DFT results

- RhRuTa2 (Fm-3m, No. 225): r2SCAN cell volume 253.6 Å³, number of formula units Z 4
- MoHf3S4Te2Se2 (Cm, No. 8): PET-MAD-S 1.6 (machine-learned potential) cell volume (Z = 2) 588.1 Å³
- ordered Hf0.75Zr0.25O2 (P-1, No. 2): PBE cell volume 271.3 Å³, number of atoms in the cell 24
- Cs2TlPO4 (Imm2): WC cell volume (Z = 2) 335.1 Å³
- V2ScN (Cmmm, No. 65): PBEsol cell volume 102.4 Å³, number of atoms in the cell 8
- LiRbS (P4/nmm, No. 129): r2SCAN cell volume 141.3 Å³, number of atoms in the cell 6, volume per atom 23.55 Å³
- BaS3 (Aea2): PET-OMat-S+D3(BJ) (machine-learned potential) cell volume (Z = 4) 448.1 Å³, volume per atom 28.00 Å³
- Ca2LaGeP (P4mm): PBEsol cell volume (5 atoms) 158.0 Å³
- W3ZrGe2 (I4mm, No. 107): r2SCAN cell volume (Z = 2) 207.2 Å³
- Ga2Al (P4/mmm): LDA cell volume (3 atoms) 51.80 Å³
- delafossite RhAgO2 (R-3m, No. 166): HSE06 cell volume (hexagonal axes) 152.2 Å³, number of atoms in the cell 12
- SnSi9 (Imm2): GFN1-xTB (tight binding) cell volume (20 atoms) 454.9 Å³
- Ti3HfP2 (I4mm, No. 107): r2SCAN cell volume 184.7 Å³, number of formula units Z 2
- PbLa (I4_1/amd, No. 141): PET-OMat-S (machine-learned potential) cell volume (Z = 4) 259.9 Å³
- BiMgRbBr6 (P312, No. 149): r2SCAN cell volume 340.2 Å³, number of formula units Z 1
- AgSeO3 (P2_1/m, No. 11): r²SCAN+D3(BJ) cell volume (Z = 2) 139.4 Å³, volume per atom 13.94 Å³
- Hf3V7CrAl (P3m1): r2SCAN cell volume 194.2 Å³, number of formula units Z 1
- ZnLiNa3TeO6 (C2, No. 5): r2SCAN cell volume (Z = 2) 260.6 Å³
- In2ZnTi3 (P4/mmm, No. 123): HSE06 cell volume 106.3 Å³, number of atoms in the cell 6
- Sn3Eu (Pm-3m, No. 221): SevenNet-l3i5 (machine-learned potential) (remark: not the ground state) cell volume 109.9 Å³, number of formula units Z 1, volume per atom 27.47 Å³
- GaCu3Ca2 (Cm, No. 8): r2SCAN cell volume (Z = 2) 226.1 Å³
- HgLiBO3 (P3, No. 143): r2SCAN cell volume 204.5 Å³, number of formula units Z 3
- Au2In2SnBi (R3m): r2SCAN cell volume (hexagonal axes, Z = 3) 458.3 Å³, volume per atom 25.46 Å³
- Al2Ga4N5Sb (P3m1, No. 156): SevenNet-0 (machine-learned potential) cell volume 166.0 Å³, number of atoms in the cell 12
- AgPdEr2 (P4/mmm, No. 123): MS1 cell volume (4 atoms) 87.40 Å³
- ordered In0.75Al0.25N (Pm, No. 6): PBE cell volume (8 atoms) 116.5 Å³
- MgPd2Ga (Cmcm): PBEsol cell volume (16 atoms) 236.3 Å³, volume per atom 14.77 Å³
- Hf2SiN4 (Cc): SevenNet-0 (machine-learned potential) cell volume 330.7 Å³, number of formula units Z 4, volume per atom 11.81 Å³
- Ce6Mg23As (Fm-3m): r2SCAN cell volume 3091 Å³, number of formula units Z 4
- PbGeI4 (C2/m): r²SCAN+rVV10 cell volume 468.7 Å³, number of formula units Z 2
- LiBF4 (P3_121, No. 152): r2SCAN cell volume 219.2 Å³, number of atoms in the cell 18
- La(CN)3 (Fm-3m): r²SCAN+rVV10 cell volume (Z = 8) 2092 Å³